Calculated properties

YRuH3 (Cmcm)
functional: PBEsol
crystal density: 6.58 g/cm^3
density of states at the Fermi level: 0.29 per eV per atom